First-principles data

| Formula | Symmetry | Functional | Thermal expansion coefficient along the a axis at 300 K [ppm/°C] | Thermal expansion coefficient along the b axis at 300 K [ppm/°C] | Linear thermal expansion coefficient along the c axis at 300 K [ppm/°C] |
|---|---|---|---|---|---|
| orthorhombic barium monoferrite | No. 36 | r2SCAN+U | 14.2 | 5.6 | 8.5 |
| 1T-tin diselenide | No. 164 | r2SCAN+rVV10 | 9.9 | 9.9 | 13.1 |
| tetragonal Pd₂YSi₂ | No. 139 | r2SCAN | 14.5 | 14.5 | 2.8 |
| orthorhombic CoYGe₂ | No. 63 | r2SCAN | 11.7 | 3.8 | 16.0 |
| rhombohedral CuLaO₃ | No. 167 | r2SCAN | 4.9 | 4.9 | 19.9 |
| TiGeSi | C2/c | r2SCAN | 11.0 | 13.1 | 9.5 |
| monoclinic BaSF | No. 12 | r2SCAN | 19.4 | 18.6 | 16.8 |
| orthorhombic Nb₅B₆ | No. 65 | r2SCAN | 4.1 | 5.6 | 6.0 |